Calculated properties

With r2SCAN + SOC, we obtain for (NH4)2NaVF6 (C2/m) a μ₀M_spin of 0.16 T. With r2SCAN + SOC, we obtain for the Fe-Ni-Rh compound Fe2Ni8Rh (C2/m) a μ₀M_spin of 1.19 T. With r2SCAN + SOC, we obtain for the Fe-Co compound Fe5Co (P-3m1) a μ₀M_spin of 2.51 T. Calculations on the Fe-Pd-Au compound FePdAu2 (P4/mmm) with r2SCAN + SOC yield a μ₀M_spin of 0.63 T. Calculations on Co4Ni4Ir (C2/m) with r2SCAN + SOC yield a μ₀M_spin of 1.30 T. With r2SCAN + SOC, we obtain for the Fe-Rh-Al compound FeRh3Al4 (P4/mmm) a μ₀M_spin of 0.06 T. Calculations on Fe2Pd8Te (iron palladium telluride) (C2/m) with r2SCAN + SOC yield a μ₀M_spin of 0.58 T. Calculations on Ni6CuZn (P-6m2) with r2SCAN + SOC yield a μ₀M_spin of 0.43 T. With r2SCAN + SOC, we obtain for Ag2CdGaF8 (silver cadmium gallium fluoride) (P2/m) a μ₀M_spin of 0.07 T. Calculations on the Ta-Nb-Cr-Mn compound TaNbCrMn (P4mm) with r2SCAN + SOC yield a μ₀M_spin of 0.14 T. With r2SCAN + SOC, we obtain for the V-Ni-Ru compound V3NiRu4 (I4/mmm) a μ₀M_spin of 0.07 T. With r2SCAN + SOC, we obtain for CuMnS2 (copper manganese sulfide) (I-42d) a μ₀M_spin of 0.62 T. Calculations on the Hf-Zr-Co compound Hf3ZrCo8 (R3m) with r2SCAN + SOC yield a μ₀M_spin of 0.58 T. With r2SCAN + SOC, we obtain for the Ni-Rh-Cu compound Ni2RhCu (P4/mmm) a μ₀M_spin of 0.56 T. Calculations on the La-Ni-Pt compound LaNi3Pt2 (Cmmm) with r2SCAN + SOC yield a μ₀M_spin of 0.21 T. With r2SCAN + SOC, we obtain for Th6Mn23-type Zr6Fe23 a μ₀M_spin of 1.46 T. Calculations on the Y-Zr-Co compound YZr3Co8 (R3m) with r2SCAN + SOC yield a μ₀M_spin of 0.51 T. Calculations on KNi2S2 (potassium nickel sulfide) (I4/mmm) with r2SCAN + SOC yield a μ₀M_spin of 0.36 T. Calculations on La2Mg2Co15 (R-3m) with r2SCAN + SOC yield a μ₀M_spin of 1.07 T. With r2SCAN + SOC, we obtain for the Ni-Pd-Pt compound Ni4Pd3Pt2 (C2/m) a μ₀M_spin of 0.54 T. Calculations on FeCoP (iron cobalt phosphide) (P-62m) with r2SCAN + SOC yield a μ₀M_spin of 0.80 T. With r2SCAN + SOC, we obtain for the Co-Ni-Ga compound CoNiGa2 (P4/mmm) a μ₀M_spin of 0.29 T. With r2SCAN + SOC, we obtain for VRuPt2 (P4/mmm) a μ₀M_spin of 0.09 T. With r2SCAN + SOC, we obtain for the Nb-Fe-In compound Nb3Fe8In (P3m1) a μ₀M_spin of 1.18 T. With r2SCAN + SOC, we obtain for the V-Cr-Co compound V4Cr3Co (Pmmm) a μ₀M_spin of 0.14 T. Calculations on MnTaS4 (manganese tantalum sulfide) (P2/m) with r2SCAN + SOC yield a μ₀M_spin of 0.38 T. With r2SCAN + SOC, we obtain for the V-Fe compound V3Fe4 (R-3) a μ₀M_spin of 0.61 T. With r2SCAN + SOC, we obtain for SrRh2Cu (R3m) a μ₀M_spin of 0.13 T. With r2SCAN + SOC, we obtain for VCrRuSi (vanadium chromium ruthenium silicide) (F-43m) a μ₀M_spin of 0.23 T. With r2SCAN + SOC, we obtain for Fr2GdAgCl6 (francium gadolinium silver chloride) (Fm-3m) a μ₀M_spin of 0.26 T. With r2SCAN + SOC, we obtain for Cr3Zn2N (P4132) a μ₀M_spin of 0.48 T. Calculations on Fe2Ni8In (C2/m) with r2SCAN + SOC yield a μ₀M_spin of 0.97 T.